DFT results

r2SCAN meta-GGA gives As1 Hf9 W4 in P6_3/mmc a formation enthalpy of -0.28 eV/atom. HSE06 hybrid DFT gives Co2 Fe5 Pd1 in Imm2 (remark: doubtful: it includes the strain energy of another functional's geometry) a formation enthalpy of 0.07 eV/atom. revTPSS predicts that Nb1 S6 V2 in P-31m (remark: doubtful: it includes the strain energy of another functional's geometry) has a formation enthalpy of -0.91 eV/atom. r2SCAN+rVV10 predicts that Ag1 Sb1 Se4 Sn2 in P2/m has a formation enthalpy of -0.31 eV/atom. r2SCAN meta-GGA predicts that Mg3AlB8 in P6/mmm has a formation enthalpy of -0.18 eV/atom. HSE06 hybrid DFT predicts that Ir1 Mo4 Pt3 in Cmm2 (remark: doubtful: it includes the strain energy of another functional's geometry) has a formation enthalpy of -0.37 eV/atom. r2SCAN meta-GGA gives ScMn4Al8 in I4/mmm a formation enthalpy of -0.34 eV/atom. r2SCAN meta-GGA predicts that As1 Ir1 S1 in Pmn2_1 has a formation enthalpy of -0.67 eV/atom. r2SCAN meta-GGA predicts that VMnIrRh in Pmmm (remark: doubtful) has a formation enthalpy of -0.46 eV/atom. vdW-DF-cx predicts that Cd3 Ir3 Nb2 in R-3m (1 + 1 superlattice) has a formation enthalpy of 0.06 eV/atom. r2SCAN meta-GGA gives a disordered solid solution of In0.25Ga0.75TaO4 in P2/c a formation enthalpy of -2.66 eV/atom. r2SCAN meta-GGA gives Cd1 Hg6 Se7 in R3m a formation enthalpy of -0.33 eV/atom.